Calculated properties

crystal; space group; functional; result
geikielite (magnesium titanium trioxide); -; r2SCAN; "band edge's slope at 300 K (valence edge at a fixed lattice) 0.36 meV/K; band edge's zero point shift (valence edge at a fixed lattice) 367 meV; band edge's shift at 300 K (valence edge at a fixed lattice) 419 meV"
MgSb2O4; P42/mbc, #135; r2SCAN; "band edge's slope at 300 K (conduction edge at a fixed lattice) -0.27 meV/K; band edge's zero point shift (conduction edge at a fixed lattice) -165 meV; band edge's shift at 300 K (conduction edge at a fixed lattice) -205 meV"